Simulation summary

1. Co2MnO5(OH) (P1): r2SCAN meta-GGA volume of the unit cell (10 atoms) 96.10 Å³
2. Mg3Sc3Rh2 (P-62m): HSE06 hybrid DFT conventional cell volume 158.3 Å³, number of atoms in the cell 8
3. trigonal ScBP$_2$ (P$\bar{3}$m1): rVV10 unit cell volume (Z = 2) 123.7 Å³
4. monoclinic ordered GaSb$_{0.25}$As$_{0.75}$ (Cm): r2SCAN+SOC unit cell volume (16 atoms) 387.7 Å³, volume per atom 24.23 Å³
5. rutile-type magnesium hydride: r2SCAN0 unit cell volume 59.70 Å³, number of atoms in the cell 6, volume per atom 9.950 Å³
6. Ni3(BO3)2 (Pnnm): HSE06 hybrid DFT cell volume V (Z = 2) 200.2 Å³, volume per atom 9.100 Å³
7. monoclinic RaTe$_2$ (C2/c): r2SCAN+rVV10 unit cell volume (Z = 4) 518.3 Å³, volume per atom 43.19 Å³
8. orthorhombic BaPbHf$_2$O$_6$ (Imm2): GGA-PBEsol conventional cell volume (20 atoms) 285.9 Å³